Calculations on CsH (cesium hydride) (space group Cmcm, No. 63) with the Bethe-Salpeter equation (on r2SCAN's bands, from G0W0's gap) yield a calculated photon energy of the first bright exciton (counted from G0W0's gap) of 4.23 eV.

Calculations on ordered ZnTe0.25S0.75 (space group P-43m, No. 215) with PET-MAD-S 1.6 (machine-learned potential) yield a mean lattice thermal conductivity at 300 K of 14.80 W/(m K) and a mean lattice thermal conductivity at 300 K with a single isotope of each element of 15.81 W/(m K).